First-principles data

Compound; Space group; Method; Remark; Result
Na3Ra; No. 194; DFT-r2SCAN; -; magnetic moment 0.00 μB/formula unit
Li2CoN; No. 14; DFT-r2SCAN; the magnetic order is undecided; net moment 0.00 μB/formula unit
Co2SiP; No. 12; DFT-r2SCAN; -; total magnetic moment 0.00 μB per formula unit
KAuCl3; No. 12; HSEsol; -; total magnetic moment 0.00 μB per formula unit
ZrTa2C2; No. 71; DFT-r2SCAN; -; magnetic moment 0.00 μB/formula unit
Cs2SrSnI6; No. 31; DFT-r2SCAN; -; magnetic moment 0.00 μB/formula unit
Rb2Mn3GeF12; R-3m; PBE+U; another spin order may be lower; net moment per formula unit 5.00 μB
CoPbSn2; Cmce; DFT-PBE; -; net magnetic moment 0.00 μB per formula unit